Within DFT-r2SCAN, Ag2CuTe2S6 [C2/m] is found to have an electrons per atom (filled shells, Ag 4d) of 9.8, a band centre from the Fermi level (filled shells, Ag 4d) of -3.69 eV, an electrons per atom (filled shells, Cu 3d) of 9.6, a band centre from the Fermi level (filled shells, Cu 3d) of -2.21 eV, an electrons per atom (filled shells, Te 5s) of 1.9 and a band centre from the Fermi level (filled shells, Te 5s) of -11.76 eV.
Within PET-OMat-S (machine-learned potential), orthorhombic BeMn₂O₃ [#44] (remark: not the ground state) is found to have a lowest optical phonon at the zone centre (negative if imaginary) of 121.4 cm⁻¹.
Within DFT-r2SCAN, trigonal Hf₂N₂Se [#164] (temp. 600 K) is found to have a cubic forces at classical thermal displacements percent of harmonic of 18, a four phonon percent of heat carrying phonons scattering of 17 and a tunnelling percent of conductivity of 2.
Within DFT-r2SCAN, YBiO3 [R3c] is found to have an electron Frohlich coupling of 2.34, an electron polaron binding of 142 meV, an electron polaron mass of 1.3 m_e, a hole Frohlich coupling of 4.74, a hole polaron binding of 299 meV and a hole polaron mass of 12 m_e.
An As-site vacancy in aktashite (Cu₆Hg₃As₄S₁₂) (site multiplicity 9, Wyckoff letter b, coordinates 0.17, 0.12, 0.99) was studied in r2SCAN with HSE06 band edges, where its transition level above valence band (+1/-1) equals 0.15 eV and its transition level below conduction band (+1/-1) equals 1.10 eV.
Within DFT-HSE06, triclinic C₅H₉CdClN₂S₃(010) surface [#2] (terminated by S over C, H, H and H, from the bulk band edges) is found to have a surface ionization energy of 7.3 eV.
Within revTPSS, tetragonal LiVN₂ [#122] is found to have an electron effective mass of 0.62 m_e.
monoclinic Ba₃Pt₂As₄ [#12] was studied in r2SCAN+rVV10, where its formation energy equals -1.1 eV/atom.
Within DFT-r2SCAN, LaAl3Si4 [P-4m2] is found to have a formation energy of 0.0 eV/atom.
Within r2SCAN+rVV10, orthorhombic KAgUSe₃ [#63] is found to have a hole mass (along a) of 0.76 m_e, a hole mass (along c) of 2.4 m_e and a hole mass (along b) of 8.0 m_e.
Within DFT-r2SCAN, tetragonal NdPd₂As₂ [#139] is found to have an interband ε2 (0.5 eV) of 36, an interband ε2 (0.75 eV) of 33, an interband ε2 (1 eV) of 32, an interband ε2 (1.25 eV) of 25, an interband ε2 (1.5 eV) of 19 and an interband ε2 (2 eV) of 13.
MgCdTeSe [R3m] was studied in r2SCAN+rVV10, where its electron density of states mass equals 0.16 m_e, its effective density of conduction states at 300 K equals 1.7e+18 per cm³, its distance to the next conduction band equals 1.38 eV, its hole mass equals 0.65 m_e, its hole density of states mass equals 1.7 m_e and its effective density of valence states at 300 K equals 5.5e+19 per cm³.
monoclinic AgSn₂GeSe₄ [#10] was studied in DFT-r2SCAN, where its mean interband ε2 from 800 to 2500 nm equals 17.
Within r2SCAN with HSE06 band edges, substitutional Si on the Al site in beta-Ca₃Al₂N₄ is found to have a transition level above valence band (+1/0) of 3.69 eV and a transition level below conduction band (+1/0) of 0.06 eV.
monoclinic Ag₃Sc₂GeSe₆ [#12] was studied in DFT-r2SCAN, where its resistivity times mean free path along worst axis equals 72.6 ×10⁻¹⁶ Ω m².
TlSn2VF8 [P-1] was studied in r2SCAN+U, where its magnetisation equals 0.12 T.